Computed values

Task: estimate the r2SCAN+rVV10 result for Co2Ag3Al3 in P4/mmm (remark: doubtful).
Answer: cell volume (8 atoms) 114.2 Å³

Q: What does r2SCAN give for GaAl4Sb5 in R3m?
A: The cell volume (hexagonal axes) is 880.4 Å³ and the number of formula units Z is 3.

Q: What does r2SCAN give for LiMgAlF6 in P312?
A: The cell volume is 86.04 Å³ and the number of atoms in the cell is 9.

Q: What does PBE give for Lu3S4 in I-43d?
A: The cell volume (28 atoms) is 545.2 Å³.

Task: estimate the r2SCAN+rVV10 result for Cu5GaO3S in I4/mmm.
Answer: cell volume (40 atoms) 506.0 Å³

Q: What does r2SCAN give for PaV2Si2C in P4/mmm?
A: The cell volume is 85.62 Å³ and the number of atoms in the cell is 6.

Task: estimate the PBEsol result for ScNbN2 in P-6m2.
Answer: cell volume 171.0 Å³ and number of formula units Z 4

Task: estimate the revTPSS result for Sr2MgAg2 in C2/c.
Answer: cell volume 576.8 Å³ and number of atoms in the cell 20